First-principles data

HfNbSnB (space group No. 187); r2SCAN; volume of the unit cell 138.8 Å³; number of atoms in the cell 8; volume per atom 17.35 Å³